DFT results

[DFT-r2SCAN] Ti2GeWN6 in Pna21: cell volume = 435.6 Å³, number of atoms in the cell = 40